ScPd3Ge2 (C2/m) by DFT (r2SCAN) → average Bader volume per Sc atom 12.1 Å³, average Bader volume per Pd atom 18.4 Å³, average Bader volume per Ge atom 16.5 Å³
beryllium(0001)/rhombohedral trifluoride-type aluminum fluoride (112̄0) stack by r2SCAN+rVV10 with HSE06 band edges → Φ_Bn 2.24 eV
tetragonal YOF by r2SCAN shifted to the HSE06 gap → refractive index at 589 nm (E ⊥ c) 1.79, index of refraction for c-polarized light (589 nm) 1.75 [experiment: refractive index 1.728 (tetragonal, at 589 nm, middle principal value)]
Ba₂LaInO₅ (Cmc2₁, No. 36) by DFT (r2SCAN) → distance to the convex hull 53 meV per atom, energy of cohesion 5.50 eV per atom, D_calc 6.39 g/cm³
La6RhIr (P-31c) by DFT (r2SCAN) → bulk modulus 36 GPa
wurtzite GaN, pair made of a vacant nitrogen site and tin substituting for gallium by hybrid DFT (HSE06) → E_bind for (Sn_Ga-Va_N)[2+] formed from Sn_Ga[1+] + Va_N[1+] (positive means attraction) 0.31 eV, E_bind for (Sn_Ga-Va_N)[1+] formed from Sn_Ga[1+] + Va_N[0] (positive means attraction) 0.90 eV, E_bind for (Sn_Ga-Va_N)[0] formed from Sn_Ga[1+] + Va_N[1-] (positive means attraction) 1.53 eV
monoclinic HfO2 (P21/c), C on O's site next to F on O's site by hybrid DFT (HSE06) (remark: C_O–F_O(+7) has rearranged away from the named sites; C_O–F_O(+7) may not be converged; C_O–F_O(+5) may not be converged) → trap level E_t − E_v (7+/5+) 1.95 eV, trap depth E_c − E_t (7+/5+) 3.74 eV
BaSrP2O7 (Pnma) by DFT (r2SCAN) → G 30.9 GPa, elastic modulus 79.3 GPa, lateral contraction ratio ν 0.29, D_calc 3.88 g/cm³, hydrostatic bulk modulus 61.0 GPa, elastic anisotropy index Aᵁ 0.11
6H-SiC, carbon self-interstitial by r2SCAN with HSE06 band edges → ZPL position for electron capture by a center of charge +2 1.76 eV, lattice relaxation energy for electron capture by the +2 charge state 0.43 eV, avg. phonon energy (e⁻ capture at q = +2) 107 meV, lower-bound estimate of the Huang–Rhys parameter S for electron trapping in charge state +2 4.1, classical electron capture barrier for charge state +2 1.01 eV, emission maximum assuming radiative electron capture by a center of charge +2 1.33 eV
Th₇Pt₃ (P6₃mc, No. 186) by DFT (r2SCAN) → ⟨q_Bader⟩(Th) 0.95 e, ⟨q_Bader⟩(Pt) -2.22 e
SnZrS₂Te₂ (Cm, No. 8) by HSE06+D3(BJ) → D(E) averaged from about 0.2 eV below to about 0.2 eV above E_F 0.157 states/eV per atom, G_H 20.69 GPa, E_Hill 51.92 GPa, Poisson's ratio ν_H in the Hill approximation 0.255
AgInGa₄Te₈ (C2, No. 5), free holes by HSE06 + SOC → thermopower at 600 K for a doping level of 1e+18 cm⁻³ 552 μV K⁻¹, thermopower at 600 K for a doping level of 1e+19 cm⁻³ 361 μV K⁻¹, thermopower at 600 K for a doping level of 1e+20 cm⁻³ 196 μV K⁻¹, thermopower at 600 K for a doping level of 1e+21 cm⁻³ 62 μV K⁻¹